First-principles data

Within r2SCAN+rVV10, the rubidium lanthanum mercury sulfide RbLaHgS3 (space group Cmcm) is found to have a hole mass (along b) of 0.99 m_e, a hole mass (along a) of 2.8 m_e and a hole mass (along c) of 3.2 m_e.